DFT results

crystal  space group  method  remark  result
cubic Co2MnSe4  Fd-3m  DFT-r2SCAN  -  shear modulus 39.5 GPa; Young's modulus 103 GPa; Poisson ratio 0.30; density 6.15 g/cm³; hydrostatic bulk modulus 86.4 GPa; universal anisotropy index 0.18
cubic HPd4  Pm-3m  DFT-r2SCAN  the magnetic order is undecided  magnetic moment 0.2 μB per atom
tetragonal As5Ni12  I4/m  DFT-r2SCAN  -  nearest neighbours (Ni–As) 2.31 Å
CoAl (110) (Pm-3m) on an As2Se3 (010) (P2_1/c) substrate  -  r2SCAN+rVV10  this method failed a lab check: work of separation  work of separation 1.60 J/m²
monoclinic CaCo2La8  C2/m  DFT-r2SCAN  -  states at the Fermi level 0.94 per eV per atom
monoclinic C3Nb4Si3Ta2  C2/c  DFT-r2SCAN  -  states at Fermi level with spin-orbit coupling 0.30 per eV per atom; cohesive energy with spin-orbit coupling 7.03 eV/atom
triclinic C17H13CoN2Se2  P-1  r2SCAN+rVV10  -  energy above hull 248 meV/atom; cohesive energy 5.11 eV/atom; density 2.08 g/cm³
tetragonal Ga5InN6  P-4m2  DFT-HSE06  -  volume 12 Å³ per atom
tetragonal ordered Hf0.8Zr0.2Co  P4/mmm  DFT-r2SCAN  -  magnetic moment 0.5 μB per atom
orthorhombic ordered In0.5Al0.5As0.75Sb0.25  Pmm2  DFT-PBEsol  -  volume 27 Å³ per atom
Mg2SbAsO6  Cmcm  MACE-MPA-0 (machine-learned potential)  -  shear modulus (Hill average) 35.66 GPa; Young's modulus (Hill average) 92.80 GPa; highest zone-centre vibration of the computed cell 904.2 cm⁻¹; Poisson's ratio (Hill average) 0.301; longitudinal speed of sound in a polycrystal 5.470 km/s; transverse speed of sound in a polycrystal 2.917 km/s
orthorhombic InSe3YZn  Cmcm  r2SCAN+rVV10  -  energy above hull 60 meV/atom; cohesive energy 4.04 eV/atom; density 5.36 g/cm³